With r²SCAN+U+rVV10, we obtain for VMg2I6 (space group C2/m) a volume of the conventional unit cell (Z = 2) of 608.6 Å³.

Calculations on LaPdSi (space group I41md) with r2SCAN yield a cell volume V of 268.9 Å³ and a number of formula units Z of 4.

Calculations on AlCuCo (space group Imma) with EAM (force field) yield a unit cell volume (Z = 4) of 164.9 Å³ and a volume per atom of 13.74 Å³.

Calculations on YPtSb (yttrium platinum antimonide) (space group F-43m) with r²SCAN+rVV10 yield a unit-cell volume of 282.3 Å³, a number of atoms in the cell of 12 and a volume per atom of 23.52 Å³.